Sr₃TiGe₂O₉ in P3̄m1 by r²SCAN → B/G 1.49, speed of sound (longitudinal) 7.89 km/s, shear wave velocity 4.70 km/s, mean sound velocity v_m 5.20 km/s, T_D 690 K, glass limit of κ_lat 1.9 W/m·K
Cd₃SiO₅ (tricadmium silicate) in P4/nmm by r²SCAN → B/G 3.13, speed of sound (longitudinal) 5.60 km/s, shear wave velocity 2.65 km/s, mean sound velocity v_m 2.99 km/s, T_D 379 K, glass limit of κ_lat 1.1 W/m·K
CaPt3Si2 in C2/m by r²SCAN (remark: metallic, and in good metals electrons carry most of the heat) → B/G 2.78, speed of sound (longitudinal) 4.40 km/s, shear wave velocity 2.17 km/s, mean sound velocity v_m 2.44 km/s, T_D 280 K, glass limit of κ_lat 0.73 W/m·K
CsMoO₂F₃ in Imma by r²SCAN → B/G 2.44, speed of sound (longitudinal) 2.96 km/s, shear wave velocity 1.52 km/s, mean sound velocity v_m 1.71 km/s, T_D 193 K, glass limit of κ_lat 0.48 W/m·K
Au3Sb2 in R-3m by r²SCAN (remark: metallic, and in good metals electrons carry most of the heat) → B/G 4.22, speed of sound (longitudinal) 3.22 km/s, shear wave velocity 1.37 km/s, mean sound velocity v_m 1.55 km/s, T_D 163 K, glass limit of κ_lat 0.42 W/m·K
Y₃Mg₃Rh₂Zn in P6̄2m by r²SCAN (remark: metallic, and in good metals electrons carry most of the heat) → B/G 2.76, speed of sound (longitudinal) 4.58 km/s, shear wave velocity 2.26 km/s, mean sound velocity v_m 2.54 km/s, T_D 274 K, glass limit of κ_lat 0.66 W/m·K
arsenolite (As4O6) in Fd-3m by r2SCAN+rVV10 → B/G 1.29, speed of sound (longitudinal) 2.71 km/s, shear wave velocity 1.67 km/s, mean sound velocity v_m 1.85 km/s, T_D 217 K, glass limit of κ_lat 0.52 W/m·K [measured: As4O6 (phase not stated): Debye temperature = 140 K (calorimetric)]
AuScTe₂ in P2₁/c by r2SCAN+rVV10 → B/G 2.10, speed of sound (longitudinal) 2.42 km/s, shear wave velocity 1.31 km/s, mean sound velocity v_m 1.46 km/s, T_D 143 K, glass limit of κ_lat 0.30 W/m·K
YVPd6 in P4/mmm by r²SCAN (remark: metallic, and in good metals electrons carry most of the heat) → B/G 2.27, speed of sound (longitudinal) 4.92 km/s, shear wave velocity 2.60 km/s, mean sound velocity v_m 2.90 km/s, T_D 344 K, glass limit of κ_lat 0.89 W/m·K
Nb₆MoRu in I4/mmm by r²SCAN (remark: metallic, and in good metals electrons carry most of the heat) → B/G 2.56, speed of sound (longitudinal) 5.84 km/s, shear wave velocity 2.96 km/s, mean sound velocity v_m 3.32 km/s, T_D 383 K, glass limit of κ_lat 0.99 W/m·K
Ba2Ag2SbAs in P-6m2 by r2SCAN+rVV10 → B/G 1.57, speed of sound (longitudinal) 3.74 km/s, shear wave velocity 2.19 km/s, mean sound velocity v_m 2.43 km/s, T_D 235 K, glass limit of κ_lat 0.48 W/m·K
HoMoO₄Cl in C2/m by r²SCAN → B/G 3.63, speed of sound (longitudinal) 4.72 km/s, shear wave velocity 2.12 km/s, mean sound velocity v_m 2.39 km/s, T_D 277 K, glass limit of κ_lat 0.75 W/m·K